Calculated properties

Task: estimate the HSE06 result for InAl2AsPSb (C2).
Answer: density 4.273 g/cm³, mean distance to the nearest neighbour 2.487 Å, lattice constant a 5.900 Å, lattice constant b 17.71 Å, lattice constant c 5.898 Å and β of the conventional cell 90.46 °

Q: What does r2SCAN give for GaCr<sub>4</sub>Se<sub>8</sub> (#216)?
A: The density is 5.35 g/cm³, the energy above competing phases is 4 meV/atom, the cohesive energy is 3.63 eV/atom and the states at Fermi level is 0.64 per eV per atom.

Task: estimate the r2SCAN result for Ba<sub>2</sub>CaSi<sub>2</sub>O<sub>5</sub>Br<sub>4</sub> (#90).
Answer: density 3.69 g/cm³, energy above competing phases 72 meV/atom and cohesive energy 5.32 eV/atom

Q: What does r2SCAN give for Au3InO6 (C2/m)?
A: The density is 9.24 g/cm³, the energy above competing phases is 221 meV/atom and the cohesive energy is 3.35 eV/atom.

Task: estimate the r2SCAN result for LiZn2GaS4 (I-42m).
Answer: density 3.54 g/cm³, energy above competing phases 2 meV/atom and cohesive energy 3.48 eV/atom

Task: estimate the r2SCAN+U result for Ca<sub>2</sub>TiWO<sub>6</sub> (#14).
Answer: density 5.83 g/cm³ and energy above competing phases 51 meV/atom

Q: What does r2SCAN give for La3AgO5 (C2/m)?
A: The density is 6.10 g/cm³, the energy above competing phases is 42 meV/atom and the cohesive energy is 6.27 eV/atom.

Task: estimate the r2SCAN+U result for Na<sub>4</sub>CuO<sub>3</sub> (#9).
Answer: density 2.93 g/cm³ and energy above competing phases 29 meV/atom

Q: What does r2SCAN give for TaNi<sub>4</sub>Al<sub>3</sub> (#166)?
A: The density is 8.22 g/cm³, the energy above competing phases is 45 meV/atom and the states at Fermi level is 0.51 per eV per atom.

Task: estimate the r2SCAN+U+rVV10 result for Mg<sub>3</sub>Si<sub>4</sub>O<sub>10</sub>Cl<sub>2</sub> (#12).
Answer: density 3.01 g/cm³

Q: What does r2SCAN give for YSc<sub>4</sub>N<sub>5</sub> (#166)?
A: The density is 4.68 g/cm³, the energy above competing phases is 40 meV/atom and the cohesive energy is 6.51 eV/atom.

Q: What does r2SCAN+rVV10 give for amorphous Al56Ti29Sc15 oxide (remark: a learned potential made the glass)?
A: The density is 3.51 g/cm³.

Task: estimate the r2SCAN+U result for Li<sub>2</sub>V<sub>3</sub>O<sub>5</sub> (#76).
Answer: density 4.50 g/cm³ and energy above competing phases 41 meV/atom

Q: What does r2SCAN give for Y<sub>2</sub>MgCu<sub>2</sub> (#127)?
A: The density is 5.07 g/cm³, the energy above competing phases is -12 meV/atom, the cohesive energy is 3.79 eV/atom and the states at Fermi level is 1.08 per eV per atom.

Task: estimate the r2SCAN result for Nb<sub>5</sub>Te (#65) (remark: elastically unstable).
Answer: density 8.86 g/cm³

Q: What does HSE06 give for Sr<sub>17</sub>Cu<sub>18</sub>CdP<sub>18</sub> (#164)?
A: The density is 4.91 g/cm³ and the energy above competing phases is 17 meV/atom.

Task: estimate the r2SCAN+rVV10 result for amorphous Al<sub>2</sub>O<sub>3</sub>–Y<sub>2</sub>O<sub>3</sub>–HfO<sub>2</sub> (43.1 mol% Al<sub>2</sub>O<sub>3</sub>, 19.5 mol% Y<sub>2</sub>O<sub>3</sub>, 37.4 mol% HfO<sub>2</sub>) (remark: a learned potential made the glass).
Answer: density 5.39 g/cm³

Q: What does r2SCAN+rVV10 give for Bi<sub>3</sub>O<sub>4</sub> (#139)?
A: The density is 9.43 g/cm³, the energy above competing phases is 177 meV/atom, the cohesive energy is 3.82 eV/atom and the states at Fermi level is 0.28 per eV per atom.

Q: What does r2SCAN+rVV10 give for AgHg<sub>6</sub>AlTe<sub>8</sub> (#111)?
A: The density is 7.29 g/cm³, the energy above competing phases is 5 meV/atom, the cohesive energy is 2.18 eV/atom and the states at Fermi level is 0.00 per eV per atom.

Q: What does r2SCAN give for ordered Ba<sub>0.375</sub>Ca<sub>0.625</sub> (#99)?
A: The density is 2.48 g/cm³.

Task: estimate the r2SCAN+rVV10 result for amorphous Ta<sub>2</sub>O<sub>5</sub>–TiO<sub>2</sub> (55 mol% Ta<sub>2</sub>O<sub>5</sub>, 45 mol% TiO<sub>2</sub>) (remark: a learned potential made the glass).
Answer: density 6.71 g/cm³

Q: What does r2SCAN give for ThHf<sub>2</sub>N<sub>3</sub> (#164)?
A: The density is 13.19 g/cm³, the energy above competing phases is 16 meV/atom, the cohesive energy is 7.34 eV/atom and the states at Fermi level is 0.28 per eV per atom.

Q: What does r2SCAN give for Ca<sub>3</sub>Al<sub>2</sub>Ge<sub>2</sub> (#71)?
A: The density is 3.05 g/cm³, the energy above competing phases is -12 meV/atom, the cohesive energy is 3.64 eV/atom and the states at Fermi level is 0.25 per eV per atom.

Q: What does r2SCAN give for Mg<sub>6</sub>SnS<sub>8</sub> (#225)?
A: The density is 3.041 g/cm³, the mean distance to the nearest neighbour is 2.582 Å, the lattice constant a is 10.44 Å and the mean distance from the Mg site to its 6 nearest neighbours is 2.611 Å.